Computed values

With r²SCAN, we obtain for Cd4Be3Si3O12S in P-43n (remark: without LO-TO splitting) a top zone-centre optical mode of 1021 cm-1. Calculations on orthorhombic PdAg2F5 in Immm with r²SCAN (remark: without LO-TO splitting) yield a top zone-centre optical mode of 524 cm-1. Calculations on orthorhombic Hf2BiNaO6 in Imm2 (uniaxial [001] strain of +2%) with HSE06 (remark: without LO-TO splitting) yield a top zone-centre optical mode of 803 cm-1. Calculations on orthorhombic Ti2CaBaO6 in Amm2 with r²SCAN (remark: without LO-TO splitting) yield a top zone-centre optical mode of 805 cm-1. With PET-OMAD-S (machine-learned potential), we obtain for BaLa2Hg3 in P4/mmm (on the lattice of CaLa2Hg3) (remark: without LO-TO splitting) a top zone-centre optical mode of 107 cm-1. With r2SCAN+U, we obtain for orthorhombic MoSc3O7 in C222_1 (remark: has imaginary modes; without LO-TO splitting) a top zone-centre optical mode of 884 cm-1. Calculations on LaLuS3 in Pnma with MACE-MPA-0 (machine-learned potential) (remark: without LO-TO splitting) yield a top zone-centre optical mode of 345 cm-1. With PET-OMat-S (machine-learned potential), we obtain for hexagonal NiIrTa in P6_3/mmc (remark: without LO-TO splitting) a top zone-centre optical mode of 228 cm-1. With r²SCAN, we obtain for orthorhombic Na3B3O7H2 in Pnma (remark: without LO-TO splitting) a top zone-centre optical mode of 3396 cm-1. Calculations on cubic Ni2GeO4 in Fd-3m with PBEsol+U (remark: without LO-TO splitting) yield a top zone-centre optical mode of 735 cm-1. With r²SCAN, we obtain for orthorhombic GaInPAs in Pmn2_1 (remark: without LO-TO splitting) a top zone-centre optical mode of 353 cm-1. Calculations on hexagonal NbLiS2 in P-6m2 with PBEsol (remark: without LO-TO splitting) yield a top zone-centre optical mode of 407 cm-1. Calculations on triclinic H2InF5 in P1 with rVV10 (remark: without LO-TO splitting) yield a top zone-centre optical mode of 2759 cm-1. Calculations on monoclinic Sr2V3O9H in P2_1/m with r2SCAN+U (remark: has imaginary modes; without LO-TO splitting) yield a top zone-centre optical mode of 3129 cm-1. With r²SCAN, we obtain for trigonal Ti2CaBa3O8 in P-3m1 (remark: has imaginary modes; without LO-TO splitting) a top zone-centre optical mode of 818 cm-1. Calculations on tetragonal Sn2YMg in P4/mmm (+0.75% shear deformation between [001] and [110]) with PET-OMat-S (machine-learned potential) (remark: without LO-TO splitting) yield a top zone-centre optical mode of 203 cm-1.